According to DFT (r2SCAN), rhombohedral Cu1 La2 O6 Rh1 (space group R-3, No. 148) has a S_vib at 50 K of 19 J/(mol K), a S_vib at 100 K of 67 J/(mol K), a S_vib at 200 K of 162 J/(mol K), a S_vib at 298 K of 238 J/(mol K), a S_vib at 600 K of 395 J/(mol K) and a S_vib at 1000 K of 518 J/(mol K). According to DFT (r2SCAN), cubic Au1 In1 Zr1 (space group F-43m, No. 216) has a S_vib at 50 K of 12.9 J/(mol K), a S_vib at 100 K of 41.4 J/(mol K), a S_vib at 200 K of 84.9 J/(mol K), a S_vib at 298 K of 112.8 J/(mol K), a S_vib at 600 K of 164.1 J/(mol K) and a S_vib at 1000 K of 202.2 J/(mol K). At the DFT (r2SCAN) level, orthorhombic Ag1 Cu1 S1 (space group Cmcm, No. 63) shows a S_vib at 50 K of 26.7 J/(mol K), a S_vib at 100 K of 55.8 J/(mol K), a S_vib at 200 K of 96.3 J/(mol K), a S_vib at 298 K of 123.3 J/(mol K), a S_vib at 600 K of 174.0 J/(mol K) and a S_vib at 1000 K of 211.8 J/(mol K). According to DFT (r2SCAN), triclinic Ga1 O3 P1 S1 (space group P1, No. 1) has a S_vib at 50 K of 12.0 J/(mol K), a S_vib at 100 K of 34.8 J/(mol K), a S_vib at 200 K of 79.2 J/(mol K), a S_vib at 298 K of 116.4 J/(mol K), a S_vib at 600 K of 199.8 J/(mol K) and a S_vib at 1000 K of 270.0 J/(mol K). According to r2SCAN+U, HfTaMoO6 (space group P-31c) has a S_vib at 50 K of 11.7 J/(mol K), a S_vib at 100 K of 41.4 J/(mol K), a S_vib at 200 K of 108.9 J/(mol K), a S_vib at 298 K of 169.2 J/(mol K), a S_vib at 600 K of 303.3 J/(mol K) and a S_vib at 1000 K of 412.2 J/(mol K). At the DFT (r2SCAN) level, rhombohedral Mg1 O6 Ti2 Zn1 (space group R3, No. 146) shows a S_vib at 50 K of 6 J/(mol K), a S_vib at 100 K of 30 J/(mol K), a S_vib at 200 K of 100 J/(mol K), a S_vib at 298 K of 166 J/(mol K), a S_vib at 600 K of 314 J/(mol K) and a S_vib at 1000 K of 435 J/(mol K). According to DFT (r2SCAN), BaPd5 (space group P6/mmm) has a S_vib at 50 K of 39.0 J/(mol K), a S_vib at 100 K of 103.8 J/(mol K), a S_vib at 200 K of 193.8 J/(mol K), a S_vib at 298 K of 250.8 J/(mol K), a S_vib at 600 K of 353.4 J/(mol K) and a S_vib at 1000 K of 429.6 J/(mol K). According to r2SCAN+U, CoIrAsO6 (space group P-31c) has a S_vib at 50 K of 8.1 J/(mol K), a S_vib at 100 K of 34.2 J/(mol K), a S_vib at 200 K of 96.3 J/(mol K), a S_vib at 298 K of 153.9 J/(mol K), a S_vib at 600 K of 285.3 J/(mol K) and a S_vib at 1000 K of 393.3 J/(mol K). At the DFT (r2SCAN) level, orthorhombic Cu1 F6 Sr2 (space group Cmce, No. 64) shows a S_vib at 50 K of 21.6 J/(mol K), a S_vib at 100 K of 72.0 J/(mol K), a S_vib at 200 K of 171.0 J/(mol K), a S_vib at 298 K of 245.7 J/(mol K), a S_vib at 600 K of 392.4 J/(mol K) and a S_vib at 1000 K of 504.0 J/(mol K). According to DFT (r2SCAN), cubic Ti1 W1 (space group Fd-3m, No. 227) has a S_vib at 50 K of 5.4 J/(mol K), a S_vib at 100 K of 20.8 J/(mol K), a S_vib at 200 K of 47.4 J/(mol K), a S_vib at 298 K of 65.6 J/(mol K), a S_vib at 600 K of 99.4 J/(mol K) and a S_vib at 1000 K of 124.6 J/(mol K). At the DFT (r2SCAN) level, filled skutterudite LaFe4P12 shows a S_vib at 50 K of 10 J/(mol K), a S_vib at 100 K of 56 J/(mol K), a S_vib at 200 K of 201 J/(mol K), a S_vib at 298 K of 330 J/(mol K), a S_vib at 600 K of 598 J/(mol K) and a S_vib at 1000 K of 809 J/(mol K). According to DFT (r2SCAN), Rb2Hf3OF12 (space group R-3m) has a S_vib at 50 K of 45 J/(mol K), a S_vib at 100 K of 137 J/(mol K), a S_vib at 200 K of 313 J/(mol K), a S_vib at 298 K of 454 J/(mol K), a S_vib at 600 K of 738 J/(mol K) and a S_vib at 1000 K of 961 J/(mol K). According to r2SCAN+rVV10, orthorhombic As1 Au1 S1 (space group Pca21, No. 29) has a S_vib at 50 K of 15.9 J/(mol K), a S_vib at 100 K of 39.0 J/(mol K), a S_vib at 200 K of 76.5 J/(mol K), a S_vib at 298 K of 103.2 J/(mol K), a S_vib at 600 K of 153.0 J/(mol K) and a S_vib at 1000 K of 190.8 J/(mol K). According to r2SCAN+U, pyroxene-type FeGeO3 has a S_vib at 50 K of 4.5 J/(mol K), a S_vib at 100 K of 21.5 J/(mol K), a S_vib at 200 K of 60.0 J/(mol K), a S_vib at 298 K of 93.5 J/(mol K), a S_vib at 600 K of 167.0 J/(mol K) and a S_vib at 1000 K of 227.0 J/(mol K). At the DFT (r2SCAN) level, cubic N1 Zn3 Zr3 (space group Fd-3m, No. 227) shows a S_vib at 50 K of 14.7 J/(mol K), a S_vib at 100 K of 63.0 J/(mol K), a S_vib at 200 K of 149.1 J/(mol K), a S_vib at 298 K of 209.3 J/(mol K), a S_vib at 600 K of 324.8 J/(mol K) and a S_vib at 1000 K of 413.0 J/(mol K). At the r2SCAN+rVV10 level, rhombohedral Ag1 Bi1 S8 Y4 (space group R3m, No. 160) shows a S_vib at 50 K of 63 J/(mol K), a S_vib at 100 K of 168 J/(mol K), a S_vib at 200 K of 346 J/(mol K), a S_vib at 298 K of 469 J/(mol K), a S_vib at 600 K of 704 J/(mol K) and a S_vib at 1000 K of 881 J/(mol K).